Calculations on TiSi2C3 (I-4m2) with PET-OMat-S (machine-learned potential) yield a lowest optical phonon frequency at Γ (imaginary shown as negative) of 198.0 cm^-1.

Calculations on ZrIrSi₃ (No. 107) with GGA-PBE yield a lowest optical phonon frequency at Γ (imaginary shown as negative) of 74.66 cm^-1.

Calculations on CdZn2SeTe2 (I-4m2) with GGA-PBEsol yield a lowest optical phonon frequency at Γ (imaginary shown as negative) of 39.68 cm^-1.

Calculations on 3R-CuAlO₂ (biaxially strained by +1% in the (0001) plane) with rigid-ion Morse (force field) yield a lowest optical phonon frequency at Γ (imaginary shown as negative) of -80.55 cm^-1.

With GGA-PBEsol, we obtain for RbICl₂ (No. 166) a lowest optical phonon frequency at Γ (imaginary shown as negative) of 28.12 cm^-1, a mean clamped-ion dielectric constant of 3.483, a zero-frequency electronic refractive index (directional average) of 1.866 and a refractive index difference ne − no of 0.496.

Calculations on AlBAs₂ (No. 115) (P = 4 GPa) with GGA-PBEsol yield a lowest optical phonon frequency at Γ (imaginary shown as negative) of 109.3 cm^-1, a lattice thermal conductivity at 300 K, averaged over x, y and z of 82.06 W/(m·K), a lattice thermal conductivity κ⊥ (normal to c) at 300 K of 90.76 W/(m·K), a lattice thermal conductivity parallel to c (300 K) of 64.66 W/(m·K) and a directionally averaged lattice thermal conductivity at 300 K without isotope scattering of 83.14 W/(m·K).

With PET-OMAD-S (machine-learned potential), we obtain for ScCu2 (I4/mmm) a lowest optical phonon frequency at Γ (imaginary shown as negative) of 163.3 cm^-1.

With GGA-PBEsol, we obtain for HfTiC₂ (No. 129) a lowest optical phonon frequency at Γ (imaginary shown as negative) of 127.3 cm^-1, a ρab (phonon-limited, 300 K) of 21.79 μΩ cm, a c-axis ρe-ph at 300 K of 18.00 μΩ cm, an electron-phonon mass enhancement parameter λ of 0.205 and an electron MFP at 300 K of 17.56 nm.

Calculations on Ru (P = 4.5 GPa) with GFN1-xTB (tight binding) yield a lowest optical phonon frequency at Γ (imaginary shown as negative) of 165.3 cm^-1.

Calculations on CaMg₂P₂ (No. 164) with PET-OMat-S (machine-learned potential) yield a lowest optical phonon frequency at Γ (imaginary shown as negative) of 158.2 cm^-1, a lattice thermal conductivity at 300 K, averaged over x, y and z of 6.618 W/(m·K), a lattice thermal conductivity κ⊥ (normal to c) at 300 K of 6.868 W/(m·K), a lattice thermal conductivity parallel to c (300 K) of 6.119 W/(m·K) and a directionally averaged lattice thermal conductivity at 300 K without isotope scattering of 6.763 W/(m·K).

With PET-MAD-S 1.6 (machine-learned potential), we obtain for Zn₂BTaAs₄ (No. 82) a lowest optical phonon frequency at Γ (imaginary shown as negative) of 71.64 cm^-1.

Calculations on AgBaAs (No. 187) with SevenNet-0 (machine-learned potential) yield a lowest optical phonon frequency at Γ (imaginary shown as negative) of 73.50 cm^-1.